Formula & Symmetry & System & Theory & Remark & E$_{form}$ (E$_{F}$ at midgap) [eV] \\
\hline
InGaO$_{3}$ & R-3 & fluorine substituting for oxygen, Δμ at the growth limit of lowest defect ΔH$_{f}$ & r2SCAN with HSE06 band edges & - & -1.25 \\
zirconium molybdate (ZrMo$_{2}$O$_{8}$) & C2/m & oxygen self-interstitial, Δμ at the growth limit of lowest defect ΔH$_{f}$ & r2SCAN+rVV10 with HSE06 band edges & - & 2.37 \\
Ba$_{2}$MgB$_{6}$O$_{12}$ & R-3 & fluorine substituting for oxygen, 18f (0.01, 0.77, 0.08), growth conditions giving the lowest defect formation energy & r2SCAN with HSE06 band edges & - & 1.23 \\
ordered Hg$_{0.5}$Zn$_{0.5}$Se & Pna2$_{1}$ & selenium self-interstitial, Δμ at the growth limit of lowest defect ΔH$_{f}$ & r2SCAN+rVV10 with HSE06 band edges & - & 1.53 \\
BaLu$_{2}$O$_{4}$ & Pnma & oxygen vacancy defect, Wyckoff position 4c at (0.07, 0.25, 0.57), growth conditions giving the defect its lowest formation energy & r2SCAN with HSE06 band edges & further charges may be stable & -0.99 \\
C$_{16}$H$_{12}$K$_{2}$O$_{6}$ & P2$_{1}$/c & hydrogen vacancy defect, 4e (0.19, 0.71, 0.24), μ$_{i}$ from equilibrium with the host's decomposition phases & r2SCAN+rVV10 with HSE06 band edges & - & 2.27 \\
BaBi$_{2}$O$_{6}$ & P-31m & potassium substituting for barium, reservoirs: phases into which the host would decompose & r2SCAN with HSE06 band edges & - & 1.99 \\
Cu2GeSe3 & Cc & Al on Ge's site, in the growth that favours it most & r2SCAN with HSE06 band edges & further charges may be stable & 0.32 \\